Calculated properties

compound	symmetry	system	theory	remark	result
HgCdTe2	P3m1	Nd on Hg's site	DFT-HSE06	4f levels left out	trap level E_t − E_v (1+/0) 0.61 eV; trap depth E_c − E_t (1+/0) 0.00 eV
LaYAgZn	F-43m	-	DFT-r2SCAN	-	interband contribution to ε_2 at 0.5 eV 83; interband contribution to ε_2 at 0.75 eV 40; interband contribution to ε_2 at 1 eV 28; interband contribution to ε_2 at 1.25 eV 22; interband contribution to ε_2 at 1.5 eV 18; interband contribution to ε_2 at 2 eV 12
PdPt₅	P4/mmm	-	DFT-PBEsol	-	bulk modulus 275 GPa
GaNiLi₂O₄	P2/m	-	r2SCAN+U	-	site-projected magnetic moment of Ni 0.99 μB